Computed values

When WMo2Se4S2 (space group Amm2) is calculated with DFT-r2SCAN, the volumetric mass density is 6.02 g/cm^3, the E_compound − E_competing phases is 19 meV atom⁻¹ and the cohesive energy of the solid is 4.70 eV/atom.

When PtCuBe2 (space group Fm-3m) is calculated with DFT-PBE, the net magnetization is 0.00 μB per atom.